First-principles data

r2SCAN+rVV10 with HSE06 band edges run on trigonal SiO2(01-11) with a NiAl(110) overlayer (remark: this method failed a lab check: a barrier's change between two metals on one substrate) finished: electron barrier = 3.34 eV, hole barrier = 4.52 eV